First-principles data

## HfV2B6 in R-3m
DFT-PBEsol results
directionally averaged linear coefficient of thermal expansion (CTE) at 300 K: 5.720 ppm/°C
average Grüneisen parameter at 300 K: 1.526
heat capacity C$_{p}$ at 300 K: 143.10 J/(mol K)
S(298.15 K): 109.89 J/(mol K)

## BaSrMo$_{2}$O$_{8}$ in I-4
PET-OMAD-S (machine-learned potential) results
directionally averaged linear coefficient of thermal expansion (CTE) at 300 K: 13.55 ppm/°C
average Grüneisen parameter at 300 K: 1.232
heat capacity C$_{p}$ at 300 K: 236.6 J/(mol K)
S(298.15 K): 292.8 J/(mol K)

## CsCl-type AuZn
DFT-PBEsol results
directionally averaged linear coefficient of thermal expansion (CTE) at 300 K: 20.90 ppm/°C
average Grüneisen parameter at 300 K: 3.425
heat capacity C$_{p}$ at 300 K: 52.10 J/(mol K)
S(298.15 K): 93.82 J/(mol K)
observed: linear thermal expansion coefficient 16.4 10⁻⁶/K (293 K), heat capacity 52.6 J/(mol K) (298 K)

## HfSc3N4 in Pm-3m
PET-OMAD-S (machine-learned potential) results
directionally averaged linear coefficient of thermal expansion (CTE) at 300 K: 7.492 ppm/°C
average Grüneisen parameter at 300 K: 1.660
heat capacity C$_{p}$ at 300 K: 150.80 J/(mol K)
S(298.15 K): 124.96 J/(mol K)